VClBr3 in Pmn21, orthorhombic (at 1 GPa) was studied in HSE06+D3(BJ), where its largest local magnetic moment (spin contribution) equals 1.052 Bohr magnetons.
Within r²SCAN, YZnSbO in P4/nmm is found to have an electron band mass of 0.95 m₀.
CaPd5Sn3 in Cmcm, orthorhombic was studied in r²SCAN, where its electric field gradient Vzz at Ca equals -0.65 ×10²¹ V/m², its asymmetry parameter η of the Ca EFG tensor equals 0.67, its abs(CQ) for Ca equals 0.642 MHz and its highest Ca NQR frequency equals 0.131 MHz.
The (010) face of X1-Y2SiO5 (O-terminated, with Y2O2 beneath) was studied in r²SCAN, where its E − E_VBM of occupied surface states equals 0.42 eV, its bulk CBM minus lowest unoccupied surface-state energy equals 0.44 eV and its mean of the two principal surface stresses (tension positive) equals 1.8 N/m.
Within r2SCAN+rVV10 shifted to the HSE06 gap, K3SmHo2Te6 in C2/m, monoclinic is found to have a refractive index n for 589 nm light polarised normal to (001) of 2.58, a refractive index nb at 589 nm of 2.89 and a real part of the refractive index for E ∥ a at 589 nm of 2.89.
Within LDA, ordered WTiGe1.5Si2.5 in P4mm, tetragonal is found to have an average volume per atom of 13.9 Å³/atom.
LiV3O6 in P1, triclinic was studied in r2SCAN+U, where its energy above the convex hull equals 32 meV per atom and its density equals 4.34 g/cm^3.
TlFeF3 in Cmmm, orthorhombic was studied in r2SCAN+U and HSE06, where its static k value equals 19.4.
wolframite-type MnMoO4 in P2/c, monoclinic was studied in r2SCAN+U, where its cv at 298 K equals 0.524 kJ/(kg K).
glassy In–Ga–Sn–Zn–O (19.6 at.% In, 9 at.% Ga, 7.1 at.% Sn, 3.5 at.% Zn and 60.7 at.% O) was studied in r2SCAN+rVV10 (remark: a learned potential made the glass; this method failed its lab check; its conductivities tend to be low), where its harmonic (Allen-Feldman) thermal conductivity at 100 K equals 0.453 W/m-K, its harmonic (Allen-Feldman) thermal conductivity at 150 K equals 0.593 W/m-K, its harmonic (Allen-Feldman) thermal conductivity at 200 K equals 0.689 W/m-K, its harmonic (Allen-Feldman) thermal conductivity at 250 K equals 0.756 W/m-K, its harmonic (Allen-Feldman) thermal conductivity at 400 K equals 0.857 W/m-K and its harmonic (Allen-Feldman) thermal conductivity at 500 K equals 0.888 W/m-K.
Within r2SCAN shifted to the HSE06 gap, LaOsO5 in C2/c, monoclinic is found to have a static index of refraction (electronic only) of 2.52, an electronic contribution to the dielectric constant of 6.33, a RI at 589 nm of 3.74, a birefringence in the long-wavelength limit of 0.062, a birefringence Δn at 589 nm of 1.453 and a photon energy at which the direct absorption coefficient reaches 1 μm⁻¹ of 1.95 eV.
Within r²SCAN, Ca2GeS4 in Ama2, orthorhombic is found to have an elastic stiffness C11 of 61.6 GPa, an elastic stiffness C12 of 23.9 GPa, an elastic stiffness C13 of 36.4 GPa, an elastic stiffness C22 of 63.1 GPa, an elastic stiffness C23 of 17.6 GPa and an elastic stiffness C33 of 91.0 GPa.
Within GGA-PBEsol, Cr4Fe in I4/m is found to have a magnetization M of 0.32 μB per atom.
Within GGA-PBEsol, Co in P4132 (-3.6% biaxial strain in the (001) plane, other dimensions held) is found to have a near-Fermi-level density of states (DOS, window half-width ≈ 0.4 eV) of 1.023 states/eV per atom, a spin polarisation in the vicinity of the Fermi level of -51.94 %, a largest local magnetic moment (spin contribution) of 1.661 Bohr magnetons and an average in-plane stress (tensile positive) of -23.91 GPa. When unstrained Co (P63/mmc) is measured, the ordered moment is 1.72 μB (for Co, 0 K, neutron diffraction).
A Zr atom occupying a Tb lattice site in Tb2Ti2O5S2 in I4/mmm, tetragonal (Δμ at the growth limit of lowest defect ΔHf) was studied in r2SCAN with HSE06 band edges, where its defect formation energy at the valence band maximum (q = +1) equals -1.28 eV and its defect formation energy at the valence band maximum (q = 0) equals 0.60 eV.
Zr8Co2NiPd in P422 was studied in HSE03, where its near-Fermi-level density of states (DOS, window half-width ≈ 0.4 eV) equals 0.960 states/eV per atom.